crystal  symmetry  system  functional  result
tetragonal CaFeN  P42/mmc, No. 131  double counting: following, bands: pbesol, kelvin: 600  PBEsol+DMFT at 600 K  smaller of the magnetic-ion shares of the valence and conduction band edge states in DMFT, taken as 0 when no gap exists or a wide band sets it 0.00 %
Th2CoC2  I4/mmm  double counting: fixed, bands: r2scan, kelvin: 600  r2SCAN+DMFT at 600 K with a fixed double counting  smaller of the magnetic-ion shares of the valence and conduction band edge states in DMFT, taken as 0 when no gap exists or a wide band sets it 0.00 %
Fe3Ni13  P-6m2  -  PBEsol+DMFT at 600 K with a fixed double counting  smaller of the magnetic-ion shares of the valence and conduction band edge states in DMFT, taken as 0 when no gap exists or a wide band sets it 0.00 %; DMFT lasting moment m averaged over the Fe sites 2.54 μB
BaNiN  Pnma  double counting: following, bands: r2scan, kelvin: 600  r2SCAN+DMFT at 600 K  smaller of the magnetic-ion shares of the valence and conduction band edge states in DMFT, taken as 0 when no gap exists or a wide band sets it 0.00 %
Pd5Te2  C2/m  -  PBEsol+DMFT at 600 K with a fixed double counting  smaller of the magnetic-ion shares of the valence and conduction band edge states in DMFT, taken as 0 when no gap exists or a wide band sets it 0.00 %
cubic ordered Zr0.5Ti0.5Fe2  F-43m, No. 216  double counting: fixed, bands: pbesol, kelvin: 600  PBEsol+DMFT at 600 K with a fixed double counting  smaller of the magnetic-ion shares of the valence and conduction band edge states in DMFT, taken as 0 when no gap exists or a wide band sets it 0.00 %
CaNiN  P42/mmc  double counting: following, kelvin: 600  r2SCAN+DMFT at 600 K  smaller of the magnetic-ion shares of the valence and conduction band edge states in DMFT, taken as 0 when no gap exists or a wide band sets it 0.00 %
Li2NiMo3N6  P6322  double counting: fixed, bands: r2scan, kelvin: 600  r2SCAN+DMFT at 600 K with a fixed double counting  smaller of the magnetic-ion shares of the valence and conduction band edge states in DMFT, taken as 0 when no gap exists or a wide band sets it 0.00 %
cubic Nb3Fe3C  Fd-3m, No. 227  j: 0.2, double counting: fixed, bands: pbesol, kelvin: 600  PBEsol+DMFT at 600 K with J = 0.2 eV and a fixed double counting  smaller of the magnetic-ion shares of the valence and conduction band edge states in DMFT, taken as 0 when no gap exists or a wide band sets it 0.00 %
cubic MgTi2Te4  Fd-3m, No. 227  j: 0.0, double counting: fixed, bands: pbesol, kelvin: 600  PBEsol+DMFT at 600 K with J = 0 eV and a fixed double counting  smaller of the magnetic-ion shares of the valence and conduction band edge states in DMFT, taken as 0 when no gap exists or a wide band sets it 0.00 %
cubic MnFeSb  F-43m, No. 216  double counting: fixed, kelvin: 600  r2SCAN+DMFT at 600 K with a fixed double counting  smaller of the magnetic-ion shares of the valence and conduction band edge states in DMFT, taken as 0 when no gap exists or a wide band sets it 0.00 %